- Mn$_2$SnO$_4$ [Imma]: r2SCAN+U electron density of states mass 0.18 m_e, effective density of conduction states at 300 K 1.9e+18 per cm³, distance to the next conduction band of its spin 2.90 eV, distance to the conduction bottom of the other spin 0.34 eV, hole mass 2.8 m_e, hole density of states mass 5.4 m_e
- LiCo$_2$O$_4$ [P2/m]: r2SCAN+U electron density of states mass 4.7 m_e, effective density of conduction states at 300 K 2.6e+20 per cm³, distance to the next conduction band of its spin 0.53 eV, hole mass 2.2 m_e, hole density of states mass 2.2 m_e, effective density of valence states at 300 K 8.2e+19 per cm³
- AuVS$_2$ [P6$_3$/mmc]: r2SCAN electron density of states mass 0.79 m_e, effective density of conduction states at 300 K 1.8e+19 per cm³, distance to the next conduction band of its spin 0.11 eV, hole mass 1.8 m_e, hole density of states mass 4.8 m_e, effective density of valence states at 300 K 2.7e+20 per cm³
- PbPrO$_2$Cl [P2$_1$/m]: r2SCAN electron density of states mass 1.4 m_e, effective density of conduction states at 300 K 4.2e+19 per cm³, distance to the next conduction band 0.73 eV, hole mass 2.2 m_e, hole density of states mass 2.3 m_e, effective density of valence states at 300 K 8.9e+19 per cm³
- SeS [P1]: r2SCAN+rVV10 electron density of states mass 1.4 m_e, effective density of conduction states at 300 K 4.3e+19 per cm³, distance to the next conduction band 0.04 eV, hole mass 0.60 m_e, hole density of states mass 1.7 m_e, effective density of valence states at 300 K 5.6e+19 per cm³
- Nb3SeBr3Cl4 [P3m1]: r2SCAN+rVV10 electron density of states mass 5.9 m_e, effective density of conduction states at 300 K 3.6e+20 per cm³, distance to the next conduction band 0.66 eV, hole mass 9.4 m_e, hole density of states mass 12 m_e, effective density of valence states at 300 K 1e+21 per cm³
- C$_5$H$_9$Cl$_5$MoNO$_2$ [P2$_1$]: r2SCAN+rVV10 electron density of states mass 17 m_e, effective density of conduction states at 300 K 1.7e+21 per cm³, distance to the next conduction band of its spin 0.00 eV, distance to the conduction bottom of the other spin 0.29 eV, hole density of states mass 20 m_e, effective density of valence states at 300 K 2.3e+21 per cm³
- monoclinic Li3Tb2ErSe6 [C2/m]: r2SCAN electron density of states mass 1.1 m_e, effective density of conduction states at 300 K 3.1e+19 per cm³, distance to the next conduction band 0.56 eV, hole mass 0.77 m_e, hole density of states mass 2.1 m_e, effective density of valence states at 300 K 7.8e+19 per cm³
- jadeite (NaAlSi$_2$O$_6$): r2SCAN electron density of states mass 0.44 m_e, effective density of conduction states at 300 K 7.3e+18 per cm³, distance to the next conduction band 3.20 eV, hole mass 5.1 m_e, hole density of states mass 5.8 m_e, effective density of valence states at 300 K 3.5e+20 per cm³
- RbCu(CO$_3$)$_2$ [R$\bar{3}$]: r2SCAN electron density of states mass 18 m_e, effective density of conduction states at 300 K 2e+21 per cm³, distance to the next conduction band of its spin 0.00 eV, distance to the conduction bottom of the other spin 4.16 eV, hole mass 3.9 m_e, hole density of states mass 9.3 m_e
- Tm$_4$Zr$_3$O$_{12}$ [P$\bar{1}$]: r2SCAN electron density of states mass 2.2 m_e, effective density of conduction states at 300 K 8.3e+19 per cm³, distance to the next conduction band 0.33 eV, hole mass 3.0 m_e, hole density of states mass 4.8 m_e, effective density of valence states at 300 K 2.6e+20 per cm³
- CaAl2GeO6 [C2/c]: r2SCAN electron density of states mass 0.47 m_e, effective density of conduction states at 300 K 8.2e+18 per cm³, distance to the next conduction band 1.86 eV, hole mass 4.8 m_e, hole density of states mass 6.9 m_e, effective density of valence states at 300 K 4.5e+20 per cm³
- Ba$_2$SiO$_2$S$_2$ [P2$_1$/m]: r2SCAN electron density of states mass 0.80 m_e, effective density of conduction states at 300 K 1.8e+19 per cm³, distance to the next conduction band 0.74 eV, hole mass 1.5 m_e, hole density of states mass 3.1 m_e, effective density of valence states at 300 K 1.4e+20 per cm³
- Ba$_3$CoRu$_2$O$_9$ [Cmcm]: r2SCAN+U electron density of states mass 16 m_e, effective density of conduction states at 300 K 1.6e+21 per cm³, distance to the next conduction band of its spin 0.00 eV, hole mass 4.5 m_e, hole density of states mass 4.1 m_e, effective density of valence states at 300 K 2.1e+20 per cm³
- SrNb$_2$O$_6$ [Pbam]: r2SCAN electron density of states mass 1.1 m_e, effective density of conduction states at 300 K 2.8e+19 per cm³, distance to the next conduction band 0.23 eV, hole mass 2.4 m_e, hole density of states mass 3.2 m_e, effective density of valence states at 300 K 1.4e+20 per cm³
- PbCu$_2$F$_6$ [C2/m]: r2SCAN electron density of states mass 15 m_e, effective density of conduction states at 300 K 1.5e+21 per cm³, distance to the next conduction band of its spin 0.00 eV, hole mass 20 m_e, hole density of states mass 18 m_e, effective density of valence states at 300 K 2e+21 per cm³
- SrInPuCl6 [P-31c]: r2SCAN+rVV10 electron density of states mass 16 m_e, effective density of conduction states at 300 K 1.6e+21 per cm³, distance to the next conduction band of its spin 0.00 eV, distance to the conduction bottom of the other spin 1.62 eV, hole density of states mass 23 m_e, effective density of valence states at 300 K 2.8e+21 per cm³
- Yb2Ti2O7 [Fd-3m]: r2SCAN electron density of states mass 7.4 m_e, effective density of conduction states at 300 K 5.1e+20 per cm³, distance to the next conduction band of its spin 0.00 eV, distance to the conduction bottom of the other spin 2.29 eV, hole mass 2.6 m_e, hole density of states mass 3.2 m_e
- Na$_3$Sr$_3$Sb$_2$As [P$\bar{6}$2m]: r2SCAN+rVV10 electron density of states mass 0.52 m_e, effective density of conduction states at 300 K 9.3e+18 per cm³, distance to the next conduction band 0.02 eV, hole mass 0.39 m_e, hole density of states mass 0.68 m_e, effective density of valence states at 300 K 1.4e+19 per cm³
- Rb$_2$CrBr$_2$Cl$_2$ [Cmce]: r2SCAN+U+rVV10 electron density of states mass 4.6 m_e, effective density of conduction states at 300 K 2.5e+20 per cm³, distance to the next conduction band of its spin 0.00 eV, distance to the conduction bottom of the other spin 1.98 eV, hole mass 1.5 m_e, hole density of states mass 4.4 m_e
- SiPN$_3$ [P2$_1$]: r2SCAN electron density of states mass 2.4 m_e, effective density of conduction states at 300 K 9.4e+19 per cm³, distance to the next conduction band 0.00 eV, hole mass 1.9 m_e, hole density of states mass 3.5 m_e, effective density of valence states at 300 K 1.6e+20 per cm³
- NaLiCO3 [P1]: r2SCAN electron density of states mass 0.75 m_e, effective density of conduction states at 300 K 1.6e+19 per cm³, distance to the next conduction band 0.41 eV, hole mass 10 m_e, hole density of states mass 12 m_e, effective density of valence states at 300 K 9.9e+20 per cm³
- AgAlCl$_4$ [I$\bar{4}$]: r2SCAN+rVV10 electron density of states mass 0.46 m_e, effective density of conduction states at 300 K 7.7e+18 per cm³, distance to the next conduction band 2.00 eV, hole mass 5.8 m_e, hole density of states mass 8.4 m_e, effective density of valence states at 300 K 6.1e+20 per cm³
- AgPuH$_2$Br$_8$ [P$\bar{1}$]: r2SCAN+rVV10 electron density of states mass 3.1 m_e, effective density of conduction states at 300 K 1.3e+20 per cm³, distance to the next conduction band of its spin 0.46 eV, distance to the conduction bottom of the other spin 1.77 eV, hole mass 1.8 m_e, hole density of states mass 3.0 m_e
- AgAsSeO$_6$ [P312]: r2SCAN electron density of states mass 0.39 m_e, effective density of conduction states at 300 K 6.2e+18 per cm³, distance to the next conduction band 2.63 eV, hole mass 1.5 m_e, hole density of states mass 7.7 m_e, effective density of valence states at 300 K 5.4e+20 per cm³
- Cs$_2$TcOBr$_5$ [I4mm]: r2SCAN+rVV10 electron density of states mass 10 m_e, effective density of conduction states at 300 K 8.1e+20 per cm³, distance to the next conduction band 0.00 eV, hole mass 2.8 m_e, hole density of states mass 5.9 m_e, effective density of valence states at 300 K 3.6e+20 per cm³
- BaCuH$_3$ [Cmc2$_1$]: r2SCAN electron density of states mass 1.8 m_e, effective density of conduction states at 300 K 6e+19 per cm³, distance to the next conduction band 0.08 eV, hole mass 0.86 m_e, hole density of states mass 1.4 m_e, effective density of valence states at 300 K 4.2e+19 per cm³
- C5H13NO [P212121]: r2SCAN+rVV10 electron density of states mass 4.9 m_e, effective density of conduction states at 300 K 2.7e+20 per cm³, distance to the next conduction band 0.00 eV, hole mass 19 m_e, hole density of states mass 19 m_e, effective density of valence states at 300 K 2.1e+21 per cm³
- Fr$_3$Cd$_2$Cl$_7$ [I4/mmm]: r2SCAN+rVV10 electron density of states mass 0.51 m_e, effective density of conduction states at 300 K 9.2e+18 per cm³, distance to the next conduction band 1.10 eV, hole mass 2.0 m_e, hole density of states mass 7.9 m_e, effective density of valence states at 300 K 5.6e+20 per cm³
- InAlS$_3$ [P6$_1$]: r2SCAN electron density of states mass 1.2 m_e, effective density of conduction states at 300 K 3.4e+19 per cm³, distance to the next conduction band 0.14 eV, hole mass 3.7 m_e, hole density of states mass 9.9 m_e, effective density of valence states at 300 K 7.9e+20 per cm³
- BaPrAgSe$_2$S [Cmcm]: r2SCAN+rVV10 electron density of states mass 0.65 m_e, effective density of conduction states at 300 K 1.3e+19 per cm³, distance to the next conduction band 0.34 eV, hole mass 0.75 m_e, hole density of states mass 0.84 m_e, effective density of valence states at 300 K 1.9e+19 per cm³
- Li$_6$OF$_4$ [Cmcm]: r2SCAN electron density of states mass 1.1 m_e, effective density of conduction states at 300 K 2.8e+19 per cm³, distance to the next conduction band 0.01 eV, hole mass 1.7 m_e, hole density of states mass 11 m_e, effective density of valence states at 300 K 8.6e+20 per cm³